First-principles data

Au2CsTl [R-3m, rhombohedral] by r2SCAN+rVV10 => unit cell volume (hexagonal axes, 12 atoms) 387.1 Å³
HfO8TiZr2 [C222, orthorhombic] by MACE-MPA-0+D3(BJ) (machine-learned potential) => unit cell volume 331.2 Å³, number of formula units Z 2, volume per atom 13.80 Å³
HfSc4Y [Amm2, orthorhombic] by r2SCAN => unit cell volume 306.6 Å³, number of formula units Z 2
Ge4Nb3Ru4 [Immm, orthorhombic] by PBEsol => unit cell volume (22 atoms) 338.5 Å³
D019 SnTi3 by HSE12s => unit cell volume 140.7 Å³, number of atoms in the cell 8, volume per atom 17.59 Å³
PtZn [R-3m, rhombohedral] by PBEsol => unit cell volume (hexagonal axes, 6 atoms) 86.01 Å³
CdS [P4/nmm] by r2SCAN+rVV10 => unit cell volume (Z = 2) 86.60 Å³
MgIn2N2 [R-3m] by PBE+D3 => unit cell volume (hexagonal axes) 223.0 Å³, number of atoms in the cell 15
Br2IRb [C2/m, monoclinic] by PBEsol => unit cell volume (8 atoms) 292.8 Å³
cubic Mg2Sn by MS2 => unit cell volume (Z = 4) 309.1 Å³, volume per atom 25.76 Å³
N3Pb2Zr4 [R-3m, rhombohedral] by r2SCANh => unit cell volume (hexagonal axes, Z = 3) 478.4 Å³
CoGe2NiPd2 [P-4m2, tetragonal] by MACE-MPA-0 (machine-learned potential) => unit cell volume 83.79 Å³, number of formula units Z 1
BaBi2Pb2 [R-3m, rhombohedral] by r2SCAN => unit cell volume (hexagonal axes, Z = 3) 583.6 Å³
AlO9P3 [Cc, monoclinic] by PBE+D3 => unit cell volume 610.2 Å³, number of atoms in the cell 52
GaAlPSb [Pmm2] by LDA => unit cell volume 95.09 Å³, number of formula units Z 1, volume per atom 23.77 Å³
Bi7S48Sb24W [Cm, monoclinic] by r2SCAN+rVV10 => unit cell volume 3973 Å³, number of atoms in the cell 160